- MgAg6Ge (P4/mmm): DFT (r2SCAN) interband ε_2 at 0.5 eV 60, interband ε_2 at 0.75 eV 53, interband ε_2 at 1 eV 45, interband ε_2 at 1.25 eV 27, interband ε_2 at 1.5 eV 24, interband ε_2 at 2 eV 9.3
- tetragonal CoIn8Sc2 (P4/mmm): DFT (r2SCAN) interband ε_2 at 0.5 eV 44, interband ε_2 at 0.75 eV 42, interband ε_2 at 1 eV 46, interband ε_2 at 1.25 eV 35, interband ε_2 at 1.5 eV 38, interband ε_2 at 2 eV 30
- Ca2Ir3O8 (R-3m): DFT (r2SCAN) interband ε_2 at 0.5 eV 27, interband ε_2 at 0.75 eV 16, interband ε_2 at 1 eV 7.5, interband ε_2 at 1.25 eV 3.3, interband ε_2 at 1.5 eV 0.76, interband ε_2 at 2 eV 0.05
- orthorhombic Ag5Au4Ca2 (Fmmm): DFT (r2SCAN) interband ε_2 at 3 eV 4.3, interband ε_2 at 5 eV 4.1